Calculated properties

| formula | symmetry | theory | calculated E<sub>g</sub> (direct) [eV] |
|---|---|---|---|
| CuLi<sub>5</sub>O<sub>2</sub>S | P4/mmm | r2SCAN | 2.63 |